[HSE06] YNiAl4Sn2 in R-3m: conventional cell volume (hexagonal axes, Z = 3) = 502.1 Å³
[r2SCAN+rVV10] CsNb3Sb5 in P6/mmm: unit-cell volume = 264.7 Å³, number of formula units Z = 1
[LAK] YScAu in I4mm: unit cell volume = 151.5 Å³, number of atoms in the cell = 6, volume per atom = 25.26 Å³
[PBE] FePd in Pm-3m, no. 221 (remark: not the ground state): cell volume = 28.33 Å³, number of atoms in the cell = 2
[OFR2] SbTe₅ in P2/m, no. 10: volume of the unit cell (Z = 1) = 191.0 Å³
[r²SCAN] HfZnAl2 in P4/mmm: conventional cell volume (4 atoms) = 65.36 Å³
[PBE+D3(BJ)] alpha-Ca: conventional cell volume (4 atoms) = 160.6 Å³
[PBE] Co2Si-type GeNi₂: unit cell volume (12 atoms) = 143.7 Å³, volume per atom = 11.98 Å³
[HSE06+D3] BeHgTe₂ in I-42d, no. 122: cell volume V = 423.7 Å³, number of atoms in the cell = 16
[r²SCAN] IrLa₆O₁₂ in R-3, no. 148: volume of the unit cell (hexagonal axes, Z = 3) = 912.0 Å³, volume per atom = 16.00 Å³
[revPBE] bcc Nb: unit-cell volume (2 atoms) = 36.74 Å³
[r2SCAN+rVV10] Cu₂Ga₂SeTe₃ in C2, no. 5: cell volume = 407.8 Å³, number of formula units Z = 2
[PET-MAD-S 1.6 (machine-learned potential)] AsCuNa in P6₃/mmc, no. 194: volume of the unit cell (6 atoms) = 123.2 Å³
[r²SCAN] SrAu5 in P6/mmm: unit cell volume = 127.9 Å³, number of formula units Z = 1
[PBEsol] LiCrNbO4 in P4322: volume of the unit cell = 298.6 Å³, number of formula units Z = 4
[PBEsol] GaAl3Sb4 in Cm: unit-cell volume = 466.3 Å³, number of formula units Z = 2, volume per atom = 29.14 Å³
[r²SCAN] N₄Nb₂Ti₃Zn₂ in R-3m, no. 166: cell volume V (hexagonal axes, 33 atoms) = 385.4 Å³
[r2SCAN+rVV10] AlKTe₂ in I4/mcm, no. 140: unit cell volume = 509.0 Å³, number of formula units Z = 4
[r²SCAN] Al₄Au₅Ir₉Mn₈ in P4/mmm, no. 123: unit-cell volume (Z = 1) = 379.3 Å³, volume per atom = 14.59 Å³
[r²SCAN] PScZr in Pnma, no. 62: conventional cell volume = 231.6 Å³, number of atoms in the cell = 12
[PET-MAD-S 1.6 (machine-learned potential)] Hf₂NTi in Immm, no. 71: unit-cell volume = 129.3 Å³, number of formula units Z = 2
[r²SCAN] Na3Sr3Zn in Imm2: unit cell volume (Z = 2) = 571.6 Å³, volume per atom = 40.83 Å³
[r2SCAN+rVV10] AgFrPuS₃ in Cmcm, no. 63: volume of the conventional unit cell (Z = 4) = 665.3 Å³, volume per atom = 27.72 Å³
[PBEsol] IrAgCu6 in P4/mmm: unit cell volume (8 atoms) = 99.21 Å³